Formula & Symmetry & Theory & Result \\
\hline
Ba₂SrSi₆ & P6/mmm & r2SCAN meta-GGA & volume 24.4 Å³ per atom \\
ErAg2In & Fm-3m & r2SCAN meta-GGA & plasma frequency 5.18 eV; rms Fermi velocity 7.86 ×10⁵ m/s; resistivity times mean free path 15.6 ×10⁻¹⁶ Ω m² \\
CuAu3 & Pm-3m & r2SCAN meta-GGA & phonon energy below which half of the resistivity at 77 K lies 8.9 meV \\
Sr3OsN3 & P63/m & r2SCAN meta-GGA & electron density of states mass 6.3 m_e; effective density of conduction states at 300 K 3.9e+20 per cm³; distance to the next conduction band of its spin 0.00 eV; hole mass 0.35 m_e; hole density of states mass 0.27 m_e; effective density of valence states at 300 K 3.6e+18 per cm³ \\